Simulation summary

According to DFT (r2SCAN), In₂Cu₂La (#139) has an energy above hull (E_hull) of 30 meV/atom, a cohesive energy of 3.68 eV per atom, an electronic density of states at the Fermi level N(E_F) of 0.53 per eV per atom, an unrenormalised electronic heat capacity coefficient of 6.25 mJ/(mol K²) and a ρ_calc of 7.71 g/cc. According to DFT (r2SCAN), Cu₁₅Rh₂Sr₂ (#166) has an energy above hull (E_hull) of 54 meV/atom, a cohesive energy of 3.87 eV per atom, an electronic density of states at the Fermi level N(E_F) of 0.48 per eV per atom, an unrenormalised electronic heat capacity coefficient of 21.3 mJ/(mol K²) and a ρ_calc of 8.21 g/cc. At the DFT (r2SCAN) level, In₂IrLa₆ (#189) shows an energy above hull (E_hull) of 50 meV/atom, a cohesive energy of 4.48 eV per atom, an electronic density of states at the Fermi level N(E_F) of 1.09 per eV per atom, an unrenormalised electronic heat capacity coefficient of 23.13 mJ/(mol K²), a ρ_calc of 7.21 g/cc and a SOC-corrected formation energy of -0.534 eV per atom. At the DFT (r2SCAN) level, Ru₂La₅Sb (#140) shows an energy above hull (E_hull) of 49 meV/atom, a cohesive energy of 4.94 eV per atom, an electronic density of states at the Fermi level N(E_F) of 0.89 per eV per atom, an unrenormalised electronic heat capacity coefficient of 16.80 mJ/(mol K²), a ρ_calc of 7.38 g/cc and a SOC-corrected formation energy of -0.594 eV per atom. At the DFT (r2SCAN) level, GaPd₂Y (#166) shows an energy above hull (E_hull) of 57 meV/atom, a cohesive energy of 4.65 eV per atom, an electronic density of states at the Fermi level N(E_F) of 0.49 per eV per atom, an unrenormalised electronic heat capacity coefficient of 4.60 mJ/(mol K²) and a ρ_calc of 8.25 g/cc. At the r2SCAN+rVV10 level, Bi₄La₃Sr (#13) shows an energy above hull (E_hull) of 54 meV/atom, a cohesive energy of 4.28 eV per atom, an electronic density of states at the Fermi level N(E_F) of 0.59 per eV per atom, an unrenormalised electronic heat capacity coefficient of 11.04 mJ/(mol K²), a ρ_calc of 7.52 g/cc and a SOC-corrected formation energy of -1.206 eV per atom. According to DFT (r2SCAN), ZnAu₆Sc₂ (#136) has an energy above hull (E_hull) of 43 meV/atom, a cohesive energy of 3.95 eV per atom, an electronic density of states at the Fermi level N(E_F) of 0.36 per eV per atom, an unrenormalised electronic heat capacity coefficient of 7.65 mJ/(mol K²), a ρ_calc of 14 g/cc and a SOC-corrected formation energy of -0.620 eV per atom. According to DFT (r2SCAN), Zn₃NiZr₂ (#194) has an energy above hull (E_hull) of 59 meV/atom, a cohesive energy of 3.76 eV per atom, an electronic density of states at the Fermi level N(E_F) of 0.76 per eV per atom, an unrenormalised electronic heat capacity coefficient of 10.80 mJ/(mol K²) and a ρ_calc of 7.65 g/cc. At the DFT (r2SCAN) level, SrPt3Cu2 (P6/mmm) shows an energy above hull (E_hull) of 0.0 meV/atom, a cohesive energy of 5.02 eV per atom, an electronic density of states at the Fermi level N(E_F) of 0.45 per eV per atom, an unrenormalised electronic heat capacity coefficient of 6.42 mJ/(mol K²), a ρ_calc of 12.72 g/cc and a SOC-corrected formation energy of -0.565 eV per atom. At the DFT (r2SCAN) level, L21 InAg₂Sm shows an energy above hull (E_hull) of 0.0 meV/atom, an electronic density of states at the Fermi level N(E_F) of 0.32 per eV per atom, an unrenormalised electronic heat capacity coefficient of 3.04 mJ/(mol K²) and a ρ_calc of 9.22 g/cc. At the DFT (r2SCAN) level, BiVTi₆ (#38) shows an energy above hull (E_hull) of 53 meV/atom, a cohesive energy of 4.43 eV per atom, an electronic density of states at the Fermi level N(E_F) of 0.64 per eV per atom, an unrenormalised electronic heat capacity coefficient of 12.08 mJ/(mol K²), a ρ_calc of 6.31 g/cc and a SOC-corrected formation energy of -0.028 eV per atom. At the DFT (r2SCAN) level, Pt₂B (#58) shows an energy above hull (E_hull) of 0.0 meV/atom, a cohesive energy of 6.14 eV per atom, an electronic density of states at the Fermi level N(E_F) of 0.20 per eV per atom, an unrenormalised electronic heat capacity coefficient of 1.44 mJ/(mol K²), a ρ_calc of 16.95 g/cc and a SOC-corrected formation energy of -0.244 eV per atom.